MoSeTe [#186], neutral Mo vacancy, 24-atom cell | rSCAN | calculated ε(lowest unoccupied) − ε(highest occupied) 0.000 eV
ReOCl4 [#79], neutral Cl vacancy, 30-atom cell | BEEF-vdW | calculated ε(lowest unoccupied) − ε(highest occupied) 0.410 eV
zinc-blende gallium monoarsenide [#216], Sb replacing Ga, 3.7% Sb | DFT (LDA) | calculated ε(lowest unoccupied) − ε(highest occupied) 0.000 eV
Hf2PbSrO6 [#38], In replacing Pb, 1 in 4 | HLE16 | calculated ε(lowest unoccupied) − ε(highest occupied) 1.932 eV
scandium(III) bromide (ScBr3), Te replacing Br in a sheet, 1 in 24 | DFT-HSE06 | calculated ε(lowest unoccupied) − ε(highest occupied) 1.841 eV | total magnetic moment per cell 1 Bohr magnetons | maximum atom-resolved spin moment 0.606 Bohr magnetons
RuMn2C6N6 [#162], neutral Mn vacancy, 30-atom cell | DFT-HSE06 | calculated ε(lowest unoccupied) − ε(highest occupied) 2.346 eV | total magnetic moment per cell 3 Bohr magnetons | maximum atom-resolved spin moment 4.506 Bohr magnetons
AlFeO4 [#109], neutral O vacancy (next to 2 Al and 1 Fe), 36-atom cell | r2SCAN-L (remark: not the ground state) | calculated ε(lowest unoccupied) − ε(highest occupied) 0.000 eV
ordered Cd0.5Zn0.5S0.75Se0.25 [#42], As replacing S (site 2 of 2), 1 in 12 | DFT-HSE06 | calculated ε(lowest unoccupied) − ε(highest occupied) 0.863 eV | total magnetic moment per cell 1 Bohr magnetons | maximum atom-resolved spin moment 0.339 Bohr magnetons
HfZrSSe3 [P2/m], Cl substituting for Se (site 2 of 3), 1 in 12 | DD-r2SCANH | calculated ε(lowest unoccupied) − ε(highest occupied) 0.000 eV
Ga4Al2N3P3 [P2], neutral P vacancy (next to 2 Al and 2 Ga), 24-atom cell | r2SCAN+rVV10 | calculated ε(lowest unoccupied) − ε(highest occupied) 0.000 eV
Pd3YSe4 [#223], neutral Se vacancy, 32-atom cell | DFT-r2SCAN | calculated ε(lowest unoccupied) − ε(highest occupied) 0.000 eV
chalcopyrite zinc silicon diarsenide, Ir replacing Si, 1 in 8 | HSE12 | calculated ε(lowest unoccupied) − ε(highest occupied) 0.000 eV